Calculations on MgAl2TeSe3 (No. 1) with r²SCAN and r²SCAN+rVV10 (remark: signs depend on the cell's orientation) yield a linear EO (Pockels) coefficient r43 of 0.16 pm/V, a linear EO (Pockels) coefficient r62 of -0.12 pm/V, a linear EO (Pockels) coefficient r12 of 0.10 pm/V, a linear EO (Pockels) coefficient r21 of 0.05 pm/V, a linear EO (Pockels) coefficient r22 of -0.02 pm/V and a linear EO (Pockels) coefficient r61 of 0.02 pm/V.
With r2SCAN, we obtain for Ti6As2O (No. 12) a reflectance at 450 nm of 50 %, a reflectance at 550 nm of 56 %, a reflectance at 633 nm of 57 % and a reflectance at 650 nm of 57 %.
With r2SCAN, we obtain for MgTa2S4 (No. 44) (at 600 kelvin) a 50% thermal conductivity accumulation frequency of 76 cm⁻¹ and a 90% thermal conductivity accumulation frequency of 125 cm⁻¹.
With r2SCAN, we obtain for a (101)-oriented slab of Ta4FeRh (slab thickness of about 8 Å) an E_vac − EF of 4.36 eV.